Computed values

- monoclinic barium tin oxide (C2/m): r2SCAN+rVV10 volume of the conventional unit cell 329.1 Å³, number of formula units Z 4
- cubic lithium fluoride (Fm-3m): DFT-LDA unit cell volume (Z = 4) 61.99 Å³